Computed values

padmaite (BiPdSe) / rSCAN / average volume per atom: 22.9 Å³ per atom
NaCl-type tin monoarsenide / DFT (r2SCAN) / average volume per atom: 23.8 Å³ per atom
Si2GeSn (P-4m2), -2% biaxial strain in the (001) plane / CHGNet 0.3.0 (machine-learned potential) / average volume per atom: 24.6 Å³ per atom
InAlN2 (R-3m), -1% biaxial strain in the (0001) plane / PET-OMat-S (machine-learned potential) / average volume per atom: 10.5 Å³ per atom
CuAgLu2Te4 (P3m1) / r2SCAN+rVV10 / average volume per atom: 28.6 Å³ per atom
CoMoP (Pnma) / DFT (r2SCAN) / average volume per atom: 11.9 Å³ per atom
In2TlMg (P4/mmm) / DFT (PBEsol) / average volume per atom: 24.6 Å³ per atom
Ge2C (I41/amd) / DFT (LDA) / average volume per atom: 14.9 Å³ per atom